Simulation summary

## Y<sub>4</sub>Al<sub>2</sub>O<sub>9</sub> (yttrium aluminum oxide) in P2<sub>1</sub>/c, monoclinic, Al self-interstitial, in the growth environment that most promotes this defect
r2SCAN with HSE06 band edges results
remark: further charges may be stable
formation energy with Fermi level at valence band top (charge +3): -10.82 eV
formation energy with Fermi level at valence band top (charge +2): -6.15 eV
formation energy with Fermi level at valence band top (charge +1): -2.27 eV

## Ca2BiVO6 in Cmc21, O vacancy, site 8b at 0.15 0.5 0.75
HSE06 hybrid DFT results
remark: further charges may be stable
transition level above valence band (+2/0): 2.32 eV
transition level below conduction band (+2/0): 1.88 eV

## glassy C<sub>78</sub>H<sub>22</sub> (at.%, 2.063 g/cm3)
r2SCAN+rVV10 results
remark: a learned potential made the glass; this method failed its lab check; its conductivities tend to be low
Allen-Feldman thermal conductivity (600 K): 2.02 W/(m K)

## CuInSb (copper indium antimonide) in P2<sub>1</sub>/m, monoclinic
DFT-LDA results
computed band gap: 0.00 eV